Calculations on a (001) slab of Ba2Ir3PdSb4 (space group P-4m2) (outermost layer a half-occupied layer of Ba, subsurface Sb and, on the other side, outermost layer a half-occupied layer of Ba, subsurface Ir) with r2SCAN yield an average surface energy of 0.94 J/m² and a mean tensile surface stress averaged over in-plane directions of 0.4 N/m. With r2SCAN+rVV10, we obtain for a (-211) slab of AgCu3In4Te8 (space group P1) (outermost layer a half-occupied layer of Te, subsurface 2 Te and, on the other side, outermost layer a half-occupied layer of Te, subsurface AgCu3In4Te4) an average surface energy of 0.54 J/m², a surface LUMO depth below the bulk conduction band minimum of 0.30 eV and a mean tensile surface stress averaged over in-plane directions of 0.6 N/m. Calculations on a (100) slab of Fe2AlSi (space group Pm-3m) (outermost layer Al3Si, subsurface 4 Fe and, on the other side, outermost layer 4 Fe, subsurface AlSi3) with r2SCAN yield an average surface energy of 2.24 J/m² and a mean tensile surface stress averaged over in-plane directions of 1.5 N/m. With r2SCAN, we obtain for a (001) slab of W2MoCoB3 (space group Cmcm) (outermost layer MoB, subsurface WB and, on the other side, outermost layer WB, subsurface Co) an average surface energy of 3.73 J/m² and a mean tensile surface stress averaged over in-plane directions of 2.7 N/m. With r2SCAN, we obtain for a (10-10) slab of ScRh6P4 (space group P-6) (outermost layer a half-occupied layer of Rh, subsurface Rh and P) an average surface energy of 1.55 J/m² and a mean tensile surface stress averaged over in-plane directions of 0.5 N/m. Calculations on a (111) slab of ZrCo4Zn (space group F-43m) (outermost layer a half-occupied layer of Zn, subsurface Co and, on the other side, outermost layer a half-occupied layer of Zn, subsurface 3 Co) with r2SCAN yield an average surface energy of 2.18 J/m² and a mean tensile surface stress averaged over in-plane directions of 1.5 N/m. With r2SCAN, we obtain for a (100) slab of Mg9InBi2 (space group P4/mmm) (outermost layer 6 Mg, subsurface Mg3InBi2 and, on the other side, outermost layer Mg3InBi2, subsurface 6 Mg) an average surface energy of 0.64 J/m² and a mean tensile surface stress averaged over in-plane directions of 1.5 N/m. With r2SCAN, we obtain for a (100) slab of NiV2S4 (space group C2/m) (outermost layer S, subsurface S and V and, on the other side, outermost layer Ni, subsurface S) an average surface energy of 0.77 J/m² and a mean tensile surface stress averaged over in-plane directions of 0.3 N/m. Calculations on a (0001) slab of WFeP8 (space group P-31c) (outermost layer Fe, subsurface P and, on the other side, outermost layer P, subsurface 3 P) with r2SCAN yield an average surface energy of 1.43 J/m² and a mean tensile surface stress averaged over in-plane directions of 1.2 N/m. Calculations on the (0001) surface of LuCo3B2 (space group P6/mmm) (ending in LuB2 over 3 Co and, on the other side, ending in 3 Co over LuB2) with r2SCAN yield an average surface energy of 2.87 J/m² and a mean tensile surface stress averaged over in-plane directions of 2.2 N/m. Calculations on a (101) slab of Cu2InAlTe4 (space group I-4) (outermost layer Cu, subsurface Te and Cu and, on the other side, outermost layer Te, subsurface Al) with r2SCAN+rVV10 yield an average surface energy of 0.56 J/m² and a mean tensile surface stress averaged over in-plane directions of 0.2 N/m. Calculations on the (101) surface of Zr2Ti2GeSi (space group P4mm) (ending in half a plane of Zr over Ti and, on the other side, ending in half a plane of Zr over Zr and Ti) with r2SCAN yield an average surface energy of 2.38 J/m² and a mean tensile surface stress averaged over in-plane directions of 1.0 N/m. Calculations on a (001) slab of Cd2SnSiP4 (space group I-4) (outermost layer a half-occupied layer of CdSn, subsurface 2 P) with r2SCAN yield an average surface energy of 1.00 J/m², an occupied surface-state energy relative to the VBM of 0.17 eV, a surface LUMO depth below the bulk conduction band minimum of 0.84 eV and a mean tensile surface stress averaged over in-plane directions of 0.7 N/m. With r2SCAN+rVV10, we obtain for a (101) slab of Ag2InAlTe4 (space group I-4) (outermost layer Te, subsurface In and, on the other side, outermost layer Ag, subsurface Te and Ag) an average surface energy of 0.41 J/m² and a mean tensile surface stress averaged over in-plane directions of 0.2 N/m. With r2SCAN, we obtain for a (102) slab of TlCu6S4 (space group I4/mmm) (outermost layer TlCu2, subsurface S and, on the other side, outermost layer S, subsurface S and 4 Cu) an average surface energy of 0.36 J/m² and a mean tensile surface stress averaged over in-plane directions of 0.1 N/m. With r2SCAN, we obtain for a (211) slab of Cs9Tl4O3 (space group I23) (outermost layer 2 Cs, subsurface O and, on the other side, outermost layer Cs, subsurface Cs and Tl) an average surface energy of 0.21 J/m² and a mean tensile surface stress averaged over in-plane directions of 0.2 N/m. With r2SCAN, we obtain for the (001) surface of ScCu2Si2 (space group I4/mmm) (ending in Si over Sc and, on the other side, ending in 2 Cu over Si) an average surface energy of 1.99 J/m² and a mean tensile surface stress averaged over in-plane directions of 1.6 N/m. With r2SCAN, we obtain for a (110) slab of Cd2Si2As3P (space group C2) (outermost layer a half-occupied layer of As, subsurface Cd) an average surface energy of 0.75 J/m², a surface LUMO depth below the bulk conduction band minimum of 0.48 eV and a mean tensile surface stress averaged over in-plane directions of 2.0 N/m. Calculations on a (0001) slab of Ni3AuSi6 (space group R-3m) (outermost layer Au, subsurface Si and, on the other side, outermost layer Si, subsurface Ni) with r2SCAN yield an average surface energy of 1.38 J/m² and a mean tensile surface stress averaged over in-plane directions of -0.6 N/m. With r2SCAN, we obtain for the (001) surface of TbRh2B2C (space group I4/mmm) (ending in B over 2 Rh and, on the other side, ending in TbC over B) an average surface energy of 2.03 J/m² and a mean tensile surface stress averaged over in-plane directions of 1.4 N/m. With r2SCAN+rVV10, we obtain for a (101) slab of In3GaSb4 (space group I-42m) (outermost layer Sb, subsurface In and, on the other side, outermost layer In, subsurface Sb) an average surface energy of 0.82 J/m² and a mean tensile surface stress averaged over in-plane directions of 1.6 N/m. With r2SCAN, we obtain for a (110) slab of ZnBeSe2 (space group Pna21) (outermost layer BeSe, subsurface BeSe and, on the other side, outermost layer Se, subsurface Be) an average surface energy of 0.43 J/m² and a mean tensile surface stress averaged over in-plane directions of 0.3 N/m. Calculations on a (0001) slab of C14 TaCo2 (outermost layer 3 Co, subsurface Ta and, on the other side, outermost layer Ta, subsurface Co) with r2SCAN yield an average surface energy of 2.87 J/m² and a mean tensile surface stress averaged over in-plane directions of 1.8 N/m. Calculations on a (001) slab of Ir2ZnB2 (space group I4/mmm) (outermost layer Zn, subsurface Ir and, on the other side, outermost layer Ir, subsurface 2 B) with r2SCAN yield an average surface energy of 2.17 J/m² and a mean tensile surface stress averaged over in-plane directions of 2.7 N/m.